Simulation summary

At the hybrid DFT (HSE06) level, GaAuNiSr (space group R3m) shows a unit cell volume (hexagonal axes) of 262.4 Å³, a number of formula units Z of 3 and a volume per atom of 21.87 Å³.
According to DFT-PBEsol, ZrTiSi4 (space group Amm2) has a volume of the unit cell of 182.4 Å³ and a number of formula units Z of 2.
At the EAM (force field) level, Co2Fe5 (space group Fmmm) shows a volume of the conventional unit cell of 322.6 Å³ and a number of formula units Z of 4.
At the DFT-PBEsol level, Zn3Hg3Se5Te (space group P3m1) shows a unit cell volume (12 atoms) of 319.1 Å³.
According to DFT (r2SCAN), tetragonal FeMnAs (space group P4/nmm) has a unit cell volume of 87.78 Å³, a number of formula units Z of 2 and a volume per atom of 14.63 Å³.
According to OFR2, inverse Heusler Mn2CoSi (space group F-43m) (remark: doubtful) has a cell volume (Z = 4) of 171.8 Å³.
At the DFT (r2SCAN) level, GaCuTa4C2 (space group P-6m2) shows a unit cell volume (Z = 1) of 111.5 Å³.
At the r2SCAN+rVV10 level, GeIr2S3 (space group P21) shows a unit-cell volume of 188.4 Å³ and a number of formula units Z of 2.
According to DFT (r2SCAN), Ti4GeC3 MAX phase has a unit cell volume of 187.8 Å³ and a number of atoms in the cell of 16.
According to PET-MAD-S 1.6 (machine-learned potential), Lu4IrCuZn2 (space group R-3m) has a unit cell volume (hexagonal axes) of 467.4 Å³, a number of atoms in the cell of 24 and a volume per atom of 19.48 Å³.
According to hybrid DFT (HSE06), Fe2GeO5 (space group Pmc21) has a unit-cell volume of 457.6 Å³ and a number of formula units Z of 4.
According to PET-OMat-S (machine-learned potential), Al4GaAs5 (space group R3m) has a unit-cell volume (hexagonal axes) of 707.9 Å³ and a number of atoms in the cell of 30.
According to r2SCAN+rVV10, Mn2Pd (space group Cmcm) has a unit-cell volume (Z = 4) of 175.7 Å³.
According to DFT (r2SCAN), V3B4S (space group P-6m2) has a unit cell volume (Z = 1) of 72.24 Å³.
At the WC level, Al4P3Sb (space group Cm) shows a unit cell volume (16 atoms) of 363.5 Å³.
According to r2SCAN+U, Cr2TeO5 (space group P21/m) has a conventional cell volume of 199.8 Å³, a number of formula units Z of 2 and a volume per atom of 12.49 Å³.
According to r2SCAN+U, Fe5O3H3F7 (space group P1) has a volume of the unit cell (Z = 1) of 191.2 Å³ and a volume per atom of 10.62 Å³.
At the vdW-DF-cx level, Cu2Pt (space group P-3m1) shows a unit-cell volume of 38.93 Å³, a number of atoms in the cell of 3 and a volume per atom of 12.98 Å³.
According to DFT (r2SCAN), Ca3MgS4 (space group R-3m) has a volume of the unit cell (hexagonal axes) of 518.4 Å³ and a number of atoms in the cell of 24.
According to DFT (r2SCAN), RhLi2P2 (space group P4/mbm) has a volume of the conventional unit cell (Z = 2) of 141.7 Å³.
At the DFT (r2SCAN) level, OsLi5O5 (space group C2/m) shows a cell volume (22 atoms) of 205.0 Å³.
At the PET-MAD-S 1.6 (machine-learned potential) level, Zr2N2O (space group P21/m) shows a conventional cell volume (Z = 2) of 127.9 Å³ and a volume per atom of 12.79 Å³.
At the DFT (r2SCAN) level, LaLiTe2 (space group R-3m) shows a cell volume (hexagonal axes, Z = 3) of 383.6 Å³.
At the r2SCAN+D4 level, IrI3 (space group C2/m) shows a volume of the unit cell of 533.1 Å³, a number of formula units Z of 4 and a volume per atom of 33.32 Å³.
According to r2SCAN+U, V5Ti3Li4O16 (space group P1) has a unit cell volume of 282.5 Å³ and a number of atoms in the cell of 28.
According to LAK, rutile tin dioxide has a unit-cell volume (6 atoms) of 73.40 Å³.
According to DFT (r2SCAN), RhScLa2O6 (space group P21/c) has a volume of the conventional unit cell of 256.4 Å³ and a number of atoms in the cell of 20.
According to PET-OMat-S (machine-learned potential), In4Au5Co (space group Cm) has a volume of the conventional unit cell of 416.0 Å³, a number of atoms in the cell of 20 and a volume per atom of 20.80 Å³.
According to r2SCAN+rVV10, SnTa4As5 (space group C2/m) has a cell volume V of 1505 Å³ and a number of formula units Z of 8.
At the DFT (r2SCAN) level, TaHfLaO6 (space group Pna21) shows a unit cell volume (36 atoms) of 482.0 Å³ and a volume per atom of 13.39 Å³.
At the hybrid DFT (HSE06) level, Co9CrV2 (space group P4/mmm) shows a conventional cell volume of 122.8 Å³, a number of atoms in the cell of 12 and a volume per atom of 10.23 Å³.
According to DFT (r2SCAN), InAl3Bi4 (space group I-42m) has a unit cell volume of 538.9 Å³ and a number of atoms in the cell of 16.